Simulation summary

Compound; Space group; Theory; Remark; Total spin moment [μB per formula unit]
K₄FeNp₃O₁₂; Im3̄m; DFT (r2SCAN); -; 0.00
CaHgZn₂O₄; I4̄2m; DFT (r2SCAN); -; 0.00
CoNi₂; I4/mmm; optB88-vdW; -; 2.90
monoclinic lithium zirconate; -; hybrid DFT (HSE06); -; 0.00
LaYN₂; R3̄m; DFT (r2SCAN); -; 0.00
BaCuP₂O₇; P1̄; DFT (r2SCAN); -; 0.00
Ca₃Ni₃Zn; Cmcm; r2SCAN+rVV10; -; 0.00
Cs₂RuF₆; Fm3̄m; mBEEF; another spin order may be lower; 2.00
Li₂Fe₃N₃; P1; DFT (r2SCAN); -; 0.00
LaN2; C2/c; DFT (r2SCAN); -; 0.00
CaGa₂F₆; P2₁/c; DFT (r2SCAN); -; 0.00
Lu2MgTaO5N; Pc; r2SCANh; -; 0.00
V₃Co₂Si; Fd3̄m; DFT (r2SCAN); -; 4.00
Ca₂NiO₄; I4/mmm; r2SCAN+U; -; 0.00
Ba₂CuSe₃; Pnma; DFT (r2SCAN); the magnetic order is undecided; 0.00
ErAsSe; Pnma; r2SCAN+rVV10; 4f moments left out; 0.00